Simulation summary

Compound & Space group & Method & Exciton binding energy E$_b$ (Wannier–Mott model) [eV] & Wannier-Mott exciton radius [angstrom] \\
\hline
Cs$_2$Ag$_2$BeP$_2$ & C2/m & the Wannier-Mott model (on r2SCAN's masses and permittivity) & 0.452 & 3.7 \\
BiTaO$_4$ & C2/c & the Wannier-Mott model (on r2SCAN's masses and permittivity) & 0.187 & 6.7 \\
Ra$_2$CuSbF$_2$ & P6$_3$/mmc & the Wannier-Mott model (on r2SCAN's masses and permittivity) & 0.055 & 20.3 \\